DFT results

formula, space group, case, functional, result
CuAu6Al2, #69, (010) surface plane, DFT-r2SCAN, adsorption energy E_ads of H at the r2SCAN level 0.03 eV; ΔE_ads(CO) at the r²SCAN level -0.47 eV; r²SCAN adsorption energy difference ΔE_H − ΔE_CO 0.50 eV
Ti5Zn2Al, I4/mmm, (001) surface, DFT-r2SCAN, adsorption energy E_ads of H at the r2SCAN level -1.131 eV